First-principles data

crystal	symmetry	case	method	remark	result
VGaO3	Cmcm	(110) surface, 9.0 Å film	r2SCAN	not the ground state; doubtful: the cell's symmetry or starting geometry may have kept it from a lower structure	surface energy γ 1.81 J m-2
YNb0.65Ta0.35O4	C2/c	randomly mixed alloy	r2SCAN	-	alloy mixing energy E_mix 0.3 meV/atom; solid-solution interaction parameter W 0.008 eV per shared site; density ρ 6.23 g cm⁻³; relative volume of mixing ΔV_mix/V_Vegard 0.0 %